DFT results

Q: What does DFT (r2SCAN) give for Hf5Ge3 on Ge(111)?
A: The interfacial energy is 0.94 J/m^2.

Q: What does r2SCAN + SOC give for electrons as charge carriers in Sr5Ca3Si4 [Pm] (remark: The undoped crystal's own electrons and holes change the coefficient by 10 μV/K or more up to 10¹⁹ per cm³ at 900 K, and the second set's often at heavier doping and lower temperature too. Those values hang on the gap, and on giving electrons and holes the same relaxation time. r2SCAN usually makes a gap too narrow. HSE06 gives these bands a gap of 0.84 eV)?
A: The S (900 K, doping 1e+18 cm⁻³) is -317 μV K⁻¹, the S (900 K, doping 1e+19 cm⁻³) is -323 μV K⁻¹, the S (900 K, doping 1e+20 cm⁻³) is -173 μV K⁻¹ and the S (900 K, doping 1e+21 cm⁻³) is -93 μV K⁻¹.

Q: What does DFT (r2SCAN) give for Hf2B3 [Cmcm] (remark: metallic, and in good metals electrons carry most of the heat)?
A: The electronic contribution to the thermal conductivity (WF law, PBEsol, 300 K) is 43 W/mK, the bulk modulus divided by modulus of rigidity is 1.08, the longitudinal wave velocity is 6.65 km/s, the shear wave velocity is 4.28 km/s, the mean sound speed is 4.70 km/s, the Debye temperature θD is 628 K and the minimum phonon thermal conductivity is 1.7 W/mK.

Task: estimate the hybrid DFT (HSE06) result for C12H8F6O3 [P-1].
Answer: calculated bandgap energy 4.20 eV

Q: What does DFT (r2SCAN) give for the (100) surface plane of Ta3Ga2 [P4/mbm] (top layer a half-occupied layer of Ta, then Ga)?
A: The tensile surface stress τ averaged over in-plane directions is 1.9 N/m.

Q: What does DFT (r2SCAN) give for MgTa3S6 [P6322]?
A: The Ta 5d projected DOS at the Fermi level (states/eV per Ta atom) is 0.77 and the S 3p projected DOS at the Fermi level (states/eV per S atom) is 0.087.

Q: What does DFT (r2SCAN) give for the (001) surface plane of Sc5S7 [C2/m] (top layer S, then Sc and, on the other side, top layer Sc, then S)?
A: The average surface energy of the two slab faces is 0.57 J/m^2 and the half the trace of the mean surface stress tensor (tensile positive) is -1.2 N/m.

Q: What does r2SCAN+rVV10 give for C16H12N8Zn [C2/c]?
A: The average partial charge on zinc by Bader partitioning is 1.38 e, the average partial charge on carbon by Bader partitioning is 0.57 e, the average partial charge on nitrogen by Bader partitioning is -1.42 e and the average partial charge on hydrogen by Bader partitioning is 0.07 e.